According to r2SCAN, PtCuSbO6 (#163) has a site-projected magnetic moment of Cu of 0.87 μB, a site-projected magnetic moment of Pt of 0.18 μB and a site-projected magnetic moment of O of 0.15 μB.

At the r2SCAN level, Ga5InPt3 (#44) shows a calculated density of 10.63 g/cm³, a decomposition energy (negative if stable) of 24 meV per atom, an atomization energy per atom of 4.34 eV/atom and a density of states at the Fermi energy of 0.35 per eV per atom.

At the LDA level, Al4Co5Ta (#123) (under 12 GPa pressure) shows a D(E) averaged from about 0.2 eV below to about 0.2 eV above EF of 0.360 states/eV per atom.

At the r2SCAN level, PtGdSb (#216) (at a temperature of 600 K) shows a 50% quantile of the κL-weighted phonon frequency distribution for a 100 nm grain size of 58 cm⁻¹ and a 90% quantile of the κL-weighted phonon frequency distribution for a 100 nm grain size of 143 cm⁻¹.